Simulation summary

PrAsTe(102) slab (space group Pnma) by r2SCAN+rVV10 -> surface energy 0.9 J/m²
Nb3Mo5 (space group Im-3m), neutral niobium vacancy (V_Nb), 32 atoms/cell by r2SCAN+SOC -> density of states within about 0.4 eV of the Fermi level 0.674 states/eV per atom